Simulation summary

Crystal & Symmetry & Theory & σ$_{abs}$/V for a small spherical nanoparticle in water at λ = 400–700 nm [μm²/μm³] & σ$_{abs}$/V for a small spherical nanoparticle in water at λ = 700–1350 nm [μm²/μm³] \\
\hline
Ti$_2$NbSi & Cmcm, #63 & r²SCAN & 13 & 4.6 \\
RhIr$_3$Ge$_4$ & Pm, #6 & r²SCAN & 12 & 6.6 \\
Ba$_2$Bi$_3$ & P4/mbm, #127 & r2SCAN+rVV10 & 16 & 5.1 \\
HfRhPdSn & F-43m, #216 & r²SCAN & 13 & 7.3 \\
Ti2MoTc3 & P4/mmm & r²SCAN & 8.1 & 3.0 \\
ordered Mg$_{0.625}$Zn$_{0.375}$ & I4/mcm, #140 & r²SCAN & 5.8 & 1.3 \\
MoNi$_3$Zn$_2$ & P4/mmm, #123 & r²SCAN & 15 & 4.3 \\
ordered Ba$_{0.5}$Sr$_{0.5}$ & P-6m2, #187 & r²SCAN & 49 & 9.6 \\
ZrNbTe$_3$ & C2/m, #12 & r2SCAN+rVV10 & 8.4 & 3.2 \\
Ho$_2$Mo$_3$Si$_4$ & P2$_1$/c, #14 & r²SCAN & 12 & 4.9 \\
Mn$_2$AuC & P6$_3$/mmc, #194 & r²SCAN & 16 & 3.9 \\
RbCu$_4$Se$_3$ & P4/mmm, #123 & r²SCAN & 6.0 & 8.0 \\
Ca2Ag6In & P-3m1 & r²SCAN & 28 & 3.0 \\
Ba$_3$AlGe$_3$ & Imm2, #44 & r²SCAN & 12 & 7.3 \\
La6In5Sn & Immm & r²SCAN & 19 & 4.0 \\
hcp iron & - & r²SCAN & 14 & 6.4 \\
DyMoC2 & Pnma & r²SCAN & 14 & 5.7 \\
W$_5$Al & Cmmm, #65 & r²SCAN & 9.5 & 3.7 \\
Ba$_4$Sb$_2$F & I4/mmm, #139 & r2SCAN+rVV10 & 11 & 7.0 \\
BaPt2SnBi & P21/m & r2SCAN+rVV10 & 23 & 5.5 \\
La$_3$Rh$_2$Ga$_9$ & Immm, #71 & r²SCAN & 13 & 3.5 \\
MgCu$_6$Ge$_2$ & P4/mmm, #123 & r²SCAN & 17 & 4.9 \\
CaIr$_2$Ga$_2$ & I4/mmm, #139 & r²SCAN & 15 & 5.4 \\
Mg$_5$Pd$_4$Ag & P4/mmm, #123 & r²SCAN & 31 & 1.8 \\